DFT results

Q: What does PBEsol give for ZrTiSi in I4/mmm (+1.2% biaxial strain in the (001) plane)?
A: The lowest q = 0 optical phonon frequency ν_opt (minus sign if imaginary) is 135.8 cm^-1.

Q: What does r2SCAN give for FeIrMn₂P₂ in Pmc2₁, No. 26?
A: The average Bader volume of Mn is 10.4 Å3, the average Bader volume of Fe is 10.5 Å3, the average Bader volume of Ir is 17.3 Å3 and the average Bader volume of P is 14.3 Å3.

Experimentally, C (diamond, Fd-3m) has a defect level below the conduction band of 1.7 eV (for N, donor, deep level).
Task: estimate the r2SCAN result for N on a lattice site (NC) in diamond (C).
Answer: (0/+1) donor level above the valence band 2.80 eV and (-1/0) acceptor level above the valence band 4.04 eV

Task: estimate the an estimate of Ce³⁺'s light (r2SCAN+U ΔSCF and a learned potential's force constants, scaled to measurement) result for CaLi₃N₄PSr in P2₁, No. 4.
Answer: est. Ce(III) 5d-to-4f transition energy in emission 1.31 eV

Task: estimate the r2SCAN+U result for Ba₄CrLaO₁₅Ti₄ in Cmmm, No. 65.
Answer: hole effective mass along c 4.6 m0 and m*h,a 13 m0

Task: estimate the BEEF-vdW result for delafossite CuInO₂.
Answer: lowest q = 0 optical phonon frequency ν_opt (minus sign if imaginary) 117.3 cm^-1

Task: estimate the r2SCAN+rVV10 result for MoP(101̄0) covered by Rh(111).
Answer: work of separation 4.59 J/m^2, d_min (film–substrate) 2.24 Å and ΔΦ (film relative to the substrate) -0.186 eV

Q: What does HSE06 give for a neutral S antisite on the Bi site (SBi) (3-fold site) in a sheet of ordered BiSbS₁.₅Se₁.₅ (30-atom simulation cell)?
A: The vertical distance between the top and bottom atoms is 5.931 Å, the average outward movement of the atoms coordinating the defect site is 0.015 Å and the maximum change in position of a host atom is 0.919 Å.

Q: What does r2SCAN+rVV10 give for PaN(100) covered by LaRh(010)?
A: The work of separation is 1.60 J/m^2, the d_min (film–substrate) is 2.03 Å and the ΔΦ (film relative to the substrate) is 0.04 eV.

Q: What does r2SCAN give for CCaGe₂Mo₂ in P4/mmm, No. 123?
A: The g(EF) is 0.44 per eV per atom.

Task: estimate the HSE06 + spin-orbit coupling result for the AlP₀.₀₆₂₅As₀.₉₃₇₅/AlP₀.₁₈₇₅As₀.₈₁₂₅ interface, coherently strained to (001)-oriented GaAs.
Answer: barrier height for electrons going from the first layer to the second layer -0.073 eV, barrier height for holes going from the first layer to the second layer 0.046 eV, computed band gap Eg of the first layer 1.987 eV and computed band gap Eg of the second layer 1.959 eV

Q: What does r2SCAN+rVV10 give for the interface between W(110) and δ-MoN-structured MoN(0001)?
A: The work of separation is 5.39 J/m^2, the work of adhesion (lesser of the work of separation and twice the metal surface energy) is 5.39 J/m^2, the Young contact angle θY is 68 degrees and the interlayer distance at the interface is 1.22 Å.

Task: estimate the HSE06 result for an O self-interstitial (Oᵢ) in Li₄O₅W in P1̄, No. 2.
Answer: (+2/+3) triple donor level above the valence band 0.17 eV, (+2/+3) triple donor level below the conduction band 4.89 eV, (+1/+2) double donor level above the valence band 0.69 eV, (+1/+2) double donor level below the conduction band 4.37 eV, (0/+1) donor level above the valence band 1.74 eV and (0/+1) donor level below the conduction band 3.32 eV

Task: estimate the HSE06 result for NiV in Pm-3m (on the lattice of MoV) (remark: without LO-TO splitting).
Answer: highest-frequency Γ mode without LO–TO splitting 235 cm^-1

Task: estimate the r2SCAN+rVV10 result for C₁₂H₉ClN₂O₂Ru in P1̄, No. 2.
Answer: DOS effective mass md* of the conduction band 8.2 m0, effective density of states for electrons at T = 300 K 5.9e+20 cm^-3, CB1–CB2 separation 0.00 eV, mh* 35 m0, hole DOS effective mass 13 m0 and valence band effective density of states Nv at 300 K 1.2e+21 cm^-3

Q: What does PBEsol give for In in I4/mmm (+1% uniaxial strain along [001]) (remark: doubtful: the k-mesh, or the interpolation on it, may be too coarse)?
A: The elastic strain energy is 0.420 meV per atom and the uniaxial normal stress (compression negative) is 0.481 GPa.